Calculated properties

When Li2MgCoN2 [R3m] is calculated with HSEsol (remark: not the ground state), the total spin moment is 3.0 μB per formula unit.
We ran DFT (r2SCAN) on Cu17Au5Bi2 [I4/mmm] and found that its total magnetic moment is 0.00 μB per formula unit.
We ran WC on Co3Ge [Pm-3m] and found that its total magnetic moment is 3.03 μB/formula unit.
When PdIn36Te17Se18 [P3m1] is calculated with r2SCAN+rVV10, the magnetic moment is 0.00 μB/formula unit.
We ran hybrid DFT (HSE06) on AgAu3Sc4O8 [R-3m] and found that its total spin moment per formula unit is 0.00 μB.
When ZnTeO3 [P63] is calculated with DFT (r2SCAN), the magnetic moment per formula unit is 0.00 μB.
We ran DFT-PBEsol on VCo5Cu2 [I4/mmm] (remark: doubtful; another spin order may be lower) and found that its net magnetic moment is 4.69 μB/formula unit.
We ran DFT (r2SCAN) on MnAu4Ag [P4/mmm] (remark: not the ground state) and found that its net magnetic moment is 4.43 μB per formula unit.
We ran r2SCAN+rVV10 on Y2RuSi3 [P6/mmm] and found that its total magnetic moment per formula unit is 0.00 μB.
We ran HSE06+D3 on CrSe7F48 [R-3] and found that its net magnetic moment is 0.00 μB per formula unit.
We ran r2SCAN+rVV10 on Cd3TeO5 [Immm] and found that its net magnetic moment is 0.00 μB per formula unit.
We ran r2SCAN+rVV10 on Co3Cu [I4/mmm] (remark: another spin order may be lower) and found that its magnetic moment is 5.74 μB per formula unit.
When Mn4FeGe [Cmmm] is calculated with DFT (r2SCAN), the magnetic moment is 0.00 μB per formula unit.
When Heusler MnFe2Ge is calculated with HLE17 (remark: other calculations of this phase find no net moment), the total magnetic moment is 7.31 μB per formula unit.
We ran DFT (r2SCAN) on Li2SiAs2 [Ibam] and found that its magnetic moment per formula unit is 0.00 μB.
We ran r2SCAN+rVV10 on In4GeTe4 [P-3m1] and found that its net moment is 0.00 μB per formula unit.
We ran DFT (r2SCAN) on Ba2LaTi3H3O6 [P-3m1] and found that its total spin moment is 0.00 μB/formula unit.
We ran DFT (r2SCAN) on Y3Ni6Ge5 [Immm] and found that its magnetic moment is 0.00 μB per formula unit.
We ran DFT (r2SCAN) on Li3Mn3Sn2 [Cmmm] and found that its magnetic moment per formula unit is 0.00 μB.
We ran DFT-PBEsol on L12 MnNi3 [Pm-3m] and found that its magnetic moment per formula unit is 4.52 μB.
We ran DFT (r2SCAN) on Al4GeAs3 [P-43m] and found that its magnetic moment is 0.00 μB per formula unit.
We ran r2SCAN+rVV10 on VCoB3 [Cmcm] and found that its net magnetic moment is 0.00 μB per formula unit.
When Pd12CuAu3 [P4/mmm] is calculated with DFT (r2SCAN), the total magnetic moment per formula unit is 2.4 μB.
We ran SOGGA11 on hexagonal MnNiSi (remark: other calculations of this phase find no net moment) and found that its net moment per formula unit is 2.49 μB.
When NiGaTe2 [P-3m1] is calculated with r2SCAN+rVV10, the net magnetic moment is 0.00 μB/formula unit.
We ran DFT-PBE on NbNiAl [F-43m] and found that its total spin moment per formula unit is 0.00 μB.
We ran r2SCAN+rVV10 on layered LiMoO2 [R-3m] and found that its total magnetic moment is 0.00 μB per formula unit.
When Pd2GaSn3 [Pcca] is calculated with DFT (r2SCAN), the net magnetic moment is 0.00 μB per formula unit.
When MnVO3-I is calculated with DFT (r2SCAN), the net moment is 0.00 μB per formula unit.
We ran DFT (LDA) on ScRuCo2C [P4/mmm] (remark: other calculations of this phase find no net moment) and found that its net moment is 0.89 μB/formula unit.
When InPuSn2Br8 [P-1] is calculated with r2SCAN+U, the total spin moment per formula unit is 5.00 μB.
We ran HSEsol on NaEuAg2Cu2Ge4 [C222] (remark: another spin order may be lower) and found that its magnetic moment is 6.89 μB/formula unit.